Computed values

compound & symmetry & method & result \\
\hline
Fe$_6$InGe & P4/mmm & GAM & volume of the unit cell (8 atoms) 107.8 Å³ \\
Al$_2$Cu$_9$Nd & I4$_1$/amd, #141 & DFT-r2SCAN & cell volume V (48 atoms) 665.8 Å³ \\
Rh2Au & P-3m1 & DFT-PBEsol & unit cell volume 44.03 Å³; number of formula units Z 1 \\
SnGeO & Ama2 & r²SCAN+rVV10 & cell volume 2956 Å³; number of formula units Z 52; volume per atom 18.95 Å³ \\
W$_2$CoAg & Pmm2 & SevenNet-l3i5 (machine-learned potential) & volume of the conventional unit cell 60.61 Å³; number of formula units Z 1 \\
ScGaN$_2$ & R$\bar{3}$m & DFT (LDA) & volume of the conventional unit cell (hexagonal axes) 120.6 Å³; number of atoms in the cell 12 \\
Ni$_3$B$_2$ & Imma & DFT-PBEsol & unit-cell volume (20 atoms) 182.9 Å³ \\
AlGaSe4 & P1 & DFT (LDA) & cell volume 147.3 Å³; number of formula units Z 1; volume per atom 24.55 Å³ \\
cesium selenide & Fm$\bar{3}$m & DFT-PBE & unit cell volume (12 atoms) 615.6 Å³; volume per atom 51.30 Å³ \\
LiSAF & P$\bar{3}$1c & DFT-PBE & unit cell volume 238.5 Å³; number of atoms in the cell 18; volume per atom 13.25 Å³ \\
LaTh3N4 & Cmmm & DFT-r2SCAN & unit cell volume 281.0 Å³; number of formula units Z 2 \\
germanium monosulfide & R3m & DFT-PBE & cell volume V (hexagonal axes, Z = 3) 125.9 Å³ \\
titanium tetrabromide & Pa$\bar{3}$ & PBE+D3 & unit-cell volume (40 atoms) 1380 Å³; volume per atom 34.51 Å³ \\
gallium arsenide & - & r²SCAN+rVV10 & volume of the unit cell (Z = 4) 180.3 Å³ \\
Ca$_2$TiTaO$_6$ & P4/mmm & MACE-MPA-0 (machine-learned potential) & volume of the unit cell (Z = 1) 124.8 Å³ \\
K2NiF4-type barium orthostannate & - & DFT (LDA) & unit cell volume 224.2 Å³; number of atoms in the cell 14; volume per atom 16.02 Å³ \\